DFT results

[DFT-r2SCAN] Rh₃MnNa₃S₈ (R-3m, No. 166): effective mass of electrons = 0.84 m_0